Formula  Symmetry  Case  observed  Theory  Remark  Result
PtS$_4$Se$_2$Sn$_3$Te$_2$  P1  -  -  HSE06+D3(BJ)  -  calculated E$_{gap}$ 1.05 eV
Mg$_2$MnPd$_6$  P4$_2$/mnm  (201) slab  -  DFT (r2SCAN)  -  surface formation energy 1.50 J/m2
Ga$_2$MgN$_4$Si  Pmm2  -  -  DFT (r2SCAN)  -  frequency of the lowest Γ-point optical mode (negative values denote imaginary frequencies) 150.8 cm-1; average lattice thermal conductivity at 300 K 61.22 W m⁻¹ K⁻¹; direction-averaged lattice contribution to the thermal conductivity at 300 K with every element isotopically pure 65.15 W m⁻¹ K⁻¹
Cd$_3$Se$_4$Zn  P-43m  -  -  r2SCAN with spin–orbit coupling  -  spin-orbit splitting energy Δ$_0$ of the valence band 0.36 eV; energy separation of the spin-split valence bands 1 meV; SOC-induced conduction-band spin splitting 0.00 meV
C15 Co$_2$Ta  Fd-3m  -  -  DFT (r2SCAN)  -  n(Ta 5d) per atom summed over filled states 4.1; normalized first moment of the occupied Ta 5d projected density of states about E$_F$ -2.53 eV; n(Co 3d) per atom summed over filled states 7.7; normalized first moment of the occupied Co 3d projected density of states about E$_F$ -2.72 eV
MnGaCr2Te6  R3  -  -  r2SCAN+rVV10  -  intraband plasma frequency 1.22 eV; rms Fermi velocity ⟨v_F²⟩^(1/2) 2.67 ×10⁵ m/s; bulk resistivity × electron mean free path 94.4 ×10⁻¹⁶ Ω m²; smallest intraband plasma frequency 1.18 eV; maximum Drude plasma frequency 1.30 eV; ρ$_{0λ}$ along the best axis 82.2 ×10⁻¹⁶ Ω m²
LaMgPdGa2  Imm2  -  -  DFT (r2SCAN)  -  V$_{zz}$(La) 10.1 ×10²¹ V/m²; asymmetry parameter of the electric field gradient at La 0.39; magnitude of the La quadrupole coupling constant 50.5 MHz; highest ν$_{NQR}$(La) 10.6 MHz; V$_{zz}$(Mg) 0.53 ×10²¹ V/m²; asymmetry parameter of the electric field gradient at Mg 0.92
CoF$_6$Rh  C2  -  -  r2SCAN+U shifted to the HSE06 gap  -  direct optical absorption onset E$_{onset}$ at 10 μm⁻¹ 1.25 eV; maximum theoretical PV efficiency for a 0.5-micrometer-thick absorber (direct absorption only) 21.1 %
TlI  Fm-3m  -  TlI (Cmcm): bulk modulus = 17.1 GPa  r2SCAN+rVV10  -  rate of change of the band gap with pressure -190 meV/GPa; calculated derivative of the band gap with respect to ln V 3.50 eV; calculated direct band gap deformation potential ∂E$_g$,dir/∂ln V 3.50 eV; K 18.5 GPa
CScSnZr  P6$_3$mc  -  -  PBEsol with spin–orbit coupling  -  high-energy cut-off of the phonon spectrum 71 meV
AgCuTi$_2$  P4mm  -  -  PET-MAD-S 1.6 (machine-learned potential)  -  frequency of the lowest Γ-point optical mode (negative values denote imaginary frequencies) 145.7 cm-1
S$_4$Se$_4$TaV$_3$  P3m1  -  -  rVV10  -  enthalpy of formation -0.81 eV per atom
Au$_3$Mn  -  film, in (0001) orientation,, roughly 9 Å in thickness, outermost Au sites occupied by Cu  -  hybrid DFT (HSE06)  -  net spin moment 1.18 μ_B/atom
Ba$_2$Cd$_2$O$_2$STe  P3m1  -  -  r2SCAN+rVV10  -  average atomic basin volume of barium from Bader analysis 27.0 Å3; average atomic basin volume of cadmium from Bader analysis 21.1 Å3; average atomic basin volume of oxygen from Bader analysis 18.4 Å3; average atomic basin volume of tellurium from Bader analysis 41.0 Å3; average atomic basin volume of sulfur from Bader analysis 30.5 Å3
Be (beryllium)  P6$_3$/mmc  -  bulk modulus = 119 GPa (isothermal)  MS2  -  bulk modulus K 127 GPa
BrILi₄O  I4mm  -  -  SevenNet-l3i5 (machine-learned potential)  doubtful: it relaxed to a cell whose proportions differ from the given one's by over 8%  frequency of the lowest Γ-point optical mode (negative values denote imaginary frequencies) 60.76 cm-1
Ti5VN3  Cmmm  -  -  DFT (r2SCAN)  -  average atomic basin volume of titanium from Bader analysis 11.9 Å3; average atomic basin volume of vanadium from Bader analysis 13.7 Å3; average atomic basin volume of nitrogen from Bader analysis 11.5 Å3
Cd2BeZnS2Se2  Pm  -  -  DFT (r2SCAN)  -  enthalpy of formation -0.85 eV per atom
Hf2PtSi2  Immm  -  -  DFT (r2SCAN)  -  enthalpy of formation -1.00 eV per atom
Co$_2$Cs$_3$F$_9$  C2/c  T = 300 K  -  r2SCAN+U  -  volumetric specific heat at constant volume 2.04 MJ/(m³ K)
C6H8I4Hg2N2  P-1  at 4 GPa  -  HSE06+D3  -  atomic volume 14.7 A^3/atom
Au$_3$Sc$_5$  P6$_3$/mcm  -  -  DFT (r2SCAN)  -  average partial charge on scandium by Bader partitioning 1.40 e; average partial charge on gold by Bader partitioning -2.32 e
amorphous Si23Te51Se26  -  -  -  r2SCAN+rVV10  a learned potential made the glass  volumetric mass density 4.48 g/cm³
Cr(NH$_3$)$_4$(OH)Cl$_2$·2H$_2$O  P-1  -  -  r2SCAN+U+rVV10  -  electron density-of-states effective mass 5.7 m_e; effective conduction band density of states (300 K) 3.4e+20 cm^-3; spacing of the two lowest conduction bands in the spin channel of the CBM 0.00 eV; separation between the spin-up and spin-down conduction band minima 0.41 eV; effective mass of a hole (m*$_h$) 26 m_e; density of states effective mass of holes 11 m_e